Simulation summary

D022 niobium trialuminide | PBEsol+DMFT | largest lasting moment of a d shell in the paramagnet 0.082 μB | largest instantaneous moment of a d shell 1.700 μB | mass enhancement of the quasiparticles 1.085
BaAgAl [P21/c] | r2SCAN | mean Bader basin volume (Ba) 30.1 Å³ | mean Bader basin volume (Ag) 33.1 Å³ | mean Bader basin volume (Al) 24.5 Å³
hexagonal RbCmS2 [P63/mmc, No. 194] | r²SCAN+rVV10 | energy above hull 0.0 meV/atom | cohesive energy 4.84 eV/atom | density 5.85 g/cm³ | net moment 0.00 μB per formula unit | formation energy with spin-orbit coupling -2.043 eV/atom
Ga3Al3As2Sb4 [P3m1], -2.4% biaxial strain in the (10-10) plane | r2SCAN | lattice constant c 20.48 Å | density 4.874 g/cm³ | mean distance to the nearest neighbour 2.533 Å | shortest distance from As to its first shell of neighbours 2.431 Å | longest distance from As to its first shell of neighbours 2.566 Å | strain normal to the (10-10) plane 1.581 %
P63/mmc Nd(0001) on P-3m1 HfS2(0001) | r²SCAN+rVV10 | shortest distance across 2.82 Å | interface dipole -1.77 eV
monoclinic Rb2YScS4 [P2/m, No. 10] | r2SCAN | hole mass (harmonic mean over directions) 0.564 m_e | highest zone-centre vibration of the computed cell 298.2 cm⁻¹
orthorhombic LiLuPt3Be13 [Imm2, No. 44] | r2SCAN | net magnetic moment 0.0 μB/atom
CaAl4O7 [C2/c], holes | HSE06 + spin-orbit coupling (remark: The holes are so heavy that they may hop rather than move in bands, which the calculation assumes) | Seebeck coefficient at 900 K (doping 1e+18 per cm³) 838 μV/K | Seebeck coefficient at 900 K (doping 1e+19 per cm³) 639 μV/K | Seebeck coefficient at 900 K (doping 1e+20 per cm³) 441 μV/K | Seebeck coefficient at 900 K (doping 1e+21 per cm³) 242 μV/K